DFT results

r2SCAN run on CrB-type scandium monosilicide finished: total magnetic moment = 0.00 μB per formula unit
r2SCAN+rVV10 run on orthorhombic CuYFrS3 in Cmcm finished: total magnetic moment = 0.00 μB per formula unit
rev-vdW-DF2 run on rhombohedral NdPrSb2 in R-3m (remark: 4f moments left out) finished: total magnetic moment = 0.00 μB per formula unit
r2SCAN run on rhombohedral Y2Lu2Ba3O9 in R3 finished: total magnetic moment = 0.00 μB per formula unit